Computed values

At the r²SCAN level, orthorhombic Al10Ru2La in Cmcm shows a lanthanum 5d density of states at the Fermi energy per eV per lanthanum atom of 0.33, a lanthanum 4f density of states at the Fermi energy per eV per lanthanum atom of 0.077, a ruthenium 4d density of states at the Fermi energy per eV per ruthenium atom of 0.27 and an aluminum 3p density of states at the Fermi energy per eV per aluminum atom of 0.14.
At the r²SCAN level, Ti2PdPt5 in Pbam shows a titanium 3d density of states at the Fermi energy per eV per titanium atom of 0.49, a palladium 4d density of states at the Fermi energy per eV per palladium atom of 0.066 and a platinum 5d density of states at the Fermi energy per eV per platinum atom of 0.083.
At the r²SCAN level, orthorhombic CoLa2B10 in Pbam shows a lanthanum 5d density of states at the Fermi energy per eV per lanthanum atom of 0.38, a lanthanum 4f density of states at the Fermi energy per eV per lanthanum atom of 0.084, a cobalt 3d density of states at the Fermi energy per eV per cobalt atom of 0.70 and a boron 2p density of states at the Fermi energy per eV per boron atom of 0.097.
At the r²SCAN level, tetragonal ordered LiHg0.2Cd0.8 in P4/mmm shows a mercury 5d density of states at the Fermi energy per eV per mercury atom of 0.009 and a cadmium 4d density of states at the Fermi energy per eV per cadmium atom of 0.004.
At the r²SCAN level, tetragonal Pd5MgSb in P4/mmm shows a palladium 4d density of states at the Fermi energy per eV per palladium atom of 0.15, an antimony 5s density of states at the Fermi energy per eV per antimony atom of 0.052 and an antimony 5p density of states at the Fermi energy per eV per antimony atom of 0.35.
At the r²SCAN level, La4Rh3Pd in Pmm2 shows a lanthanum 5d density of states at the Fermi energy per eV per lanthanum atom of 0.46, a lanthanum 4f density of states at the Fermi energy per eV per lanthanum atom of 0.046, a rhodium 4d density of states at the Fermi energy per eV per rhodium atom of 0.12 and a palladium 4d density of states at the Fermi energy per eV per palladium atom of 0.056.
At the r²SCAN level, YAuZnGa2 in I-4m2 shows an yttrium 4d density of states at the Fermi energy per eV per yttrium atom of 0.66, a gold 5d density of states at the Fermi energy per eV per gold atom of 0.088, a zinc 3d density of states at the Fermi energy per eV per zinc atom of 0.013, a gallium 4s density of states at the Fermi energy per eV per gallium atom of 0.039 and a gallium 4p density of states at the Fermi energy per eV per gallium atom of 0.30.
At the r²SCAN level, monoclinic Pt3IrLa6 in P21/c shows a lanthanum 5d density of states at the Fermi energy per eV per lanthanum atom of 0.98, a lanthanum 4f density of states at the Fermi energy per eV per lanthanum atom of 0.096, an iridium 5d density of states at the Fermi energy per eV per iridium atom of 0.13 and a platinum 5d density of states at the Fermi energy per eV per platinum atom of 0.095.
At the r²SCAN+rVV10 level, monoclinic YBa3Te4 in P2/c shows a barium 5d density of states at the Fermi energy per eV per barium atom of 0.48, an yttrium 4d density of states at the Fermi energy per eV per yttrium atom of 0.94, a tellurium 5s density of states at the Fermi energy per eV per tellurium atom of 0.002 and a tellurium 5p density of states at the Fermi energy per eV per tellurium atom of 0.045.
At the r²SCAN level, CaYCu4Si4 in P4/mmm shows a calcium 3d density of states at the Fermi energy per eV per calcium atom of 0.20, an yttrium 4d density of states at the Fermi energy per eV per yttrium atom of 0.34, a copper 3d density of states at the Fermi energy per eV per copper atom of 0.095 and a silicon 3p density of states at the Fermi energy per eV per silicon atom of 0.29.
At the r²SCAN level, orthorhombic Ag7Y2 in Cmcm shows an yttrium 4d density of states at the Fermi energy per eV per yttrium atom of 1.42 and a silver 4d density of states at the Fermi energy per eV per silver atom of 0.071.
At the r²SCAN level, orthorhombic Sn6NiLa2 in Amm2 shows a lanthanum 5d density of states at the Fermi energy per eV per lanthanum atom of 0.41, a lanthanum 4f density of states at the Fermi energy per eV per lanthanum atom of 0.059, a nickel 3d density of states at the Fermi energy per eV per nickel atom of 0.30, a tin 5s density of states at the Fermi energy per eV per tin atom of 0.026 and a tin 5p density of states at the Fermi energy per eV per tin atom of 0.19.
According to r²SCAN, orthorhombic AlAu2Mg8 in Imm2 has a gold 5d density of states at the Fermi energy per eV per gold atom of 0.025 and an aluminum 3p density of states at the Fermi energy per eV per aluminum atom of 0.54.
At the r²SCAN level, Cu3In in I4/mmm shows a copper 3d density of states at the Fermi energy per eV per copper atom of 0.082, an indium 5s density of states at the Fermi energy per eV per indium atom of 0.079 and an indium 5p density of states at the Fermi energy per eV per indium atom of 0.44.
According to r²SCAN, orthorhombic Ag5MgSr12 in Immm has a strontium 4d density of states at the Fermi energy per eV per strontium atom of 0.77 and a silver 4d density of states at the Fermi energy per eV per silver atom of 0.021.
At the r²SCAN level, Cu2BS3 in Cmc21 shows a copper 3d density of states at the Fermi energy per eV per copper atom of 0.82, a boron 2p density of states at the Fermi energy per eV per boron atom of 0.050 and a sulfur 3p density of states at the Fermi energy per eV per sulfur atom of 0.71.